{"formula": "RbCsO2Cl", "sg": "Cm", "xc": "BEEF-vdW", "unit cell volume (Z = 2) [Å³]": 318.1}
{"formula": "Pa3Pu2O9", "sg": "I-4m2", "xc": "r²SCAN+U", "unit cell volume [Å³]": 408.5, "number of atoms in the cell": 28, "volume per atom [Å³]": 14.59}
{"formula": "In4NSb3", "sg": "P-4m2", "xc": "PET-MAD-S 1.6 (machine-learned potential)", "unit cell volume (Z = 1) [Å³]": 231.1, "volume per atom [Å³]": 28.89}
{"formula": "hafnia", "sg": "Pbcn", "xc": "HSE06", "unit cell volume (Z = 4) [Å³]": 147.4}
{"formula": "GaIn6N7", "sg": "R3", "xc": "PBEsol", "unit cell volume (hexagonal axes) [Å³]": 623.6, "number of formula units Z": 3}
{"formula": "Pb16CaBa7", "sg": "Pm", "xc": "PBEsol", "unit cell volume (24 atoms) [Å³]": 837.0}
{"formula": "Ca2SrTe3", "sg": "P-3m1", "xc": "LDA", "unit cell volume [Å³]": 189.2, "number of atoms in the cell": 6}
{"formula": "NbHf3C4", "sg": "Cmmm", "xc": "MACE-MPA-0 (machine-learned potential)", "unit cell volume (Z = 2) [Å³]": 195.7}